1. Cs$_{5}$Fe$_{3}$O$_{6}$ in P2$_{1}$2$_{1}$2$_{1}$: r²SCAN Curie transition temperature 459 K, mean-field ordering temperature 1030 K, Weiss temperature θ$_{W}$ -981 K, bandwidth of the spin-wave dispersion 165 meV, spin-wave stiffness 768 meV Å², exchange constant A 2.9 pJ/m
2. AgPdSc$_{2}$ in P4/mmm: r²SCAN single-crystal elastic constant C11 145 GPa, single-crystal elastic constant C12 81.7 GPa, single-crystal elastic constant C13 86.1 GPa, single-crystal elastic constant C33 129 GPa, single-crystal elastic constant C44 39.6 GPa, single-crystal elastic constant C66 40.4 GPa
3. SnV(PO4)2 in P21/m: r2SCAN+U elastic shear modulus 47.4 GPa, elastic modulus (E) 110 GPa, Poisson's ratio 0.16, density 4.14 g cm⁻³, inverse volume compressibility 54.4 GPa, universal anisotropic index 0.28
4. F$_{2}$O$_{5}$S$_{2}$ in P-42$_{1}$c: r2SCAN+rVV10 (remark: without LO-TO splitting) highest phonon wavenumber at q = 0 (without LO–TO splitting) 1515 1/cm
5. AlAsCdS in R3m: HSE calculated energy band gap 2.15 eV
6. NiPt$_{2}$Sc$_{3}$Sn$_{3}$ in P-62m: r²SCAN single-crystal elastic constant C11 223 GPa, single-crystal elastic constant C12 88.3 GPa, single-crystal elastic constant C13 92.5 GPa, single-crystal elastic constant C33 160 GPa, single-crystal elastic constant C44 74.9 GPa
7. W$_{0.733}$Mo$_{0.267}$C in P-6m2, disordered solid solution: r²SCAN volume 10.4 A^3/atom
8. C$_{10}$H$_{8}$N$_{2}$O$_{8}$Se$_{2}$V$_{2}$ in P-1: r2SCAN+rVV10 AFM ordering temperature (T$_{N}$) 5.4 K, mean-field ordering temperature 11 K, Weiss temperature θ$_{W}$ -9.6 K, bandwidth of the spin-wave dispersion 6.5 meV, maximum spin-wave velocity 3.0 km s⁻¹, spin-wave velocity along the slowest direction 0.53 km s⁻¹